Calculated properties

r2SCAN+rVV10 gives the (11-20) surface of Cs3Y2Br9 in R-3c (ending in 2 Br over 2 Cs) an out-of-plane displacement of outer bromine atoms (positive away from the slab centre) of -0.02 Å.